Q: What does r2SCAN+rVV10 give for aluminum chloride (AlCl4) (P-1, no. 2)?
A: The hole effective mass at 18° from the normal to the ac plane is 1.7 m_0, the mh at 18° to [100] is 4.3 m_0 and the hole effective mass mh* normal to the (001) plane is 14 m_0.

Q: What does r2SCAN give for Cs2CaH2F2 (I4/mmm)?
A: The in-plane (ab) hole effective mass is 1.1 m_0.

Q: What does r2SCAN+U give for Mn2O3F (Cmcm, no. 63)?
A: The hole effective mass along the b axis is 1.7 m_0, the mh* (∥ a) is 3.0 m_0 and the c-axis hole effective mass is 3.6 m_0.

Q: What does r2SCAN+U give for potassium nickel fluoride (K2Ni3F8) (C2/m, no. 12)?
A: The hole effective mass at 3 degrees from the crystallographic c direction is 6.3 m_0, the hole effective mass along the b axis is 12 m_0 and the mh at 3° to the (100) plane normal is 35 m_0.